hexagonal YNi₄B (P6/mmm) was studied in r2SCAN+rVV10, where its share of sunlight that a flat surface absorbs equals 37 %, its plasmonic quality −ε1/ε2 at 633 nm equals 0.24 and its reflectance at 633 nm equals 63 %.
Within r2SCAN+rVV10, hexagonal PbTaS₂ (P6₃/mmc) is found to have a share of sunlight that a flat surface absorbs of 51 %, a plasmonic quality −ε1/ε2 at 633 nm of 0.00 and a reflectance at 633 nm of 37 %.
Within r2SCAN+rVV10, trigonal AgTe₂ (P-3m1) is found to have a share of sunlight that a flat surface absorbs of 23 %, a plasmonic quality −ε1/ε2 at 633 nm of 1.18, a reflectance at 633 nm of 79 %, a transmittance of daylight through a film 10 nm thick of 19 %, a contrast of the reflectance between polarisations at 633 nm of 7 points and a mean ε2 of the transitions between bands from 800 to 2500 nm of 71.9.
Within r²SCAN, tetragonal Pd₄As (P-42₁c) is found to have a share of sunlight that a flat surface absorbs of 39 %, a plasmonic quality −ε1/ε2 at 532 nm of 0.35, a reflectance at 532 nm of 57 %, a transmittance of daylight through a film 10 nm thick of 27 % and a contrast of the reflectance between polarisations at 532 nm of 2 points.
Within r²SCAN, TiReTc (P-3m1) is found to have a share of sunlight that a flat surface absorbs of 37 %, a plasmonic quality −ε1/ε2 at 633 nm of 0.00, a reflectance at 633 nm of 62 %, a transmittance of daylight through a film 10 nm thick of 12 %, a contrast of the reflectance between polarisations at 633 nm of 4 points and a mean ε2 of the transitions between bands from 800 to 2500 nm of 42.8.
Within r²SCAN, PtGa (P213) is found to have a share of sunlight that a flat surface absorbs of 46 %, a plasmonic quality −ε1/ε2 at 633 nm of 0.00, a reflectance at 633 nm of 46 %, a transmittance of daylight through a film 10 nm thick of 19 %, a contrast of the reflectance between polarisations at 633 nm of 0 points and a mean ε2 of the transitions between bands from 800 to 2500 nm of 26.1.
MgIr2 (P63/mmc) was studied in r²SCAN, where its share of sunlight that a flat surface absorbs equals 37 %, its plasmonic quality −ε1/ε2 at 633 nm equals 0.01, its reflectance at 633 nm equals 60 %, its transmittance of daylight through a film 10 nm thick equals 13 %, its contrast of the reflectance between polarisations at 633 nm equals 13 points and its ratio of the second-greatest to the greatest of the three principal plasma energies equals 1.
tetragonal Ba₂MgGe₂ (P4/mbm) was studied in r²SCAN, where its share of sunlight that a flat surface absorbs equals 57 %, its plasmonic quality −ε1/ε2 at 555 nm equals 0.00, its reflectance at 555 nm equals 43 %, its transmittance of daylight through a film 10 nm thick equals 29 %, its contrast of the reflectance between polarisations at 555 nm equals 9 points and its ratio of the second-greatest to the greatest of the three principal plasma energies equals 1.
tetragonal YBi₂Te (P4/nmm) was studied in r2SCAN+rVV10, where its share of sunlight that a flat surface absorbs equals 32 %, its plasmonic quality −ε1/ε2 at 633 nm equals 0.63 and its reflectance at 633 nm equals 68 %.
Within r²SCAN, Mg2Ga (Pnma) is found to have a share of sunlight that a flat surface absorbs of 24 %, a plasmonic quality −ε1/ε2 at 250 nm of 3.27, a reflectance at 250 nm of 82 %, a transmittance of daylight through a film 10 nm thick of 12 % and a contrast of the reflectance between polarisations at 250 nm of 2 points.
Within r²SCAN, cubic YPt₂ (Fd-3m) is found to have a share of sunlight that a flat surface absorbs of 40 %, a plasmonic quality −ε1/ε2 at 633 nm of 0.00, a reflectance at 633 nm of 59 %, a transmittance of daylight through a film 10 nm thick of 12 %, a contrast of the reflectance between polarisations at 633 nm of 0 points and a ratio of the second-greatest to the greatest of the three principal plasma energies of 1.
Within r2SCAN+rVV10, tetragonal BaZnSb₂ (I4/mmm) is found to have a share of sunlight that a flat surface absorbs of 54 %, a plasmonic quality −ε1/ε2 at 1550 nm of 1.33, a reflectance at 1550 nm of 66 %, a transmittance of daylight through a film 10 nm thick of 51 %, a contrast of the reflectance between polarisations at 1550 nm of 57 points and a ratio of the second-greatest to the greatest of the three principal plasma energies of 1.